Formula  Space group  Functional  Result
CsCl-type LiAg  Pm-3m  r²SCAN  cell volume V 31.16 Å³; number of formula units Z 1
antiperovskite Ca<sub>3</sub>SnO  -  vdW-DF2  cell volume V 117.5 Å³; number of formula units Z 1; volume per atom 23.51 Å³